| formula | space group | functional | result |
|---|---|---|---|
| rhombohedral Ba2AgO2Cl | R-3m, No. 166 | r²SCAN | K0 47 GPa |
| tetragonal CuZnPS4 | I-4, No. 82 | HSE | volume 20.4 A^3/atom |